r2SCAN+rVV10 gives Ge2H2Cl4 [P21/c] a calculated band gap of 4.48 eV. DFT-HSE06 predicts that ZrIn2Ga [I4/mmm] (at 0.5 GPa) has a calculated band gap of 0.00 eV. DFT-HSE06 predicts that Zr3Nb3Ir2 [Pmm2] (on the lattice of Ti3Nb3Ir2) has a calculated band gap of 0.00 eV. DFT-HSE06 predicts that NaAg2EuF8 [I422] has a calculated band gap of 2.82 eV. DFT-HSE06 gives Cs4NaU3O12 [Im-3m] a calculated band gap of 0.00 eV. DFT-r2SCAN predicts that NbV4W [F-43m] has a calculated band gap of 0.00 eV. DFT-r2SCAN gives AgCd2AlTe4 [I-42m] a calculated band gap of 1.39 eV. SCAN0 gives CsCd4P2As [P4/mmm] a calculated band gap of 1.86 eV. an optimally tuned hybrid with spin-orbit coupling predicts that Lu2ZnSe4 [P63mc] has a calculated band gap of 2.17 eV. DFT-PBEsol gives BiSc3In2N6 [P3m1] a calculated band gap of 0.52 eV. HSEsol gives Ga2AlAs3 [Cmc21] a calculated band gap of 1.77 eV. DFT-HSE06 predicts that MgGaGeAs3 [Cc] has a calculated band gap of 1.53 eV. r2SCAN+rVV10 gives Ba2MnB2O6 [R-3m] (remark: not the ground state) a calculated band gap of 3.32 eV. DD-r2SCANH with spin-orbit coupling predicts that MgTiGe3O9 [P-1] has a calculated band gap of 5.63 eV. DFT-HSE06 predicts that ScNbO2(SeO3)2 [P21/c] has a calculated band gap of 4.99 eV. DD-RSH-CAM with spin-orbit coupling gives Ba4Zr3TiO12 [I4mm] a calculated band gap of 5.27 eV. DFT-HSE06 predicts that CrHfN2 [R-3m] has a calculated band gap of 0.00 eV. DFT-HSE06 predicts that Hf3Ni3As4 [I-43d] has a calculated band gap of 1.24 eV. DFT (LDA) predicts that B2 NiMn [Pm-3m] (+1.6% uniaxial strain along [110], other dimensions held) has a calculated band gap of 0.00 eV. Measurements on unstrained NiMn (L1_0, P4/mmm) find a band gap of 0 eV (a metal, no gap). DFT-HSE06 gives In3Ga2As5 [C2] (on the lattice of In3Ga2P5) a calculated band gap of 1.44 eV. LC-ωPBE gives hemusite (Cu6SnMoS8) (at 6 GPa) a calculated band gap of 6.35 eV. DFT-r2SCAN gives Na5InO4 [Pbca] a calculated band gap of 2.29 eV. DFT-HSE06 predicts that ordered ZnSe0.5Te0.5 [R3m] (+1% biaxial strain in the (0001) plane) has a calculated band gap of 1.53 eV. When unstrained ZnSe0.5Te0.5 (alloy, F-43m) is measured, the band gap is 2.12 eV. DFT-HSE06 predicts that NaPd2S3 [P-3m1] has a calculated band gap of 1.39 eV.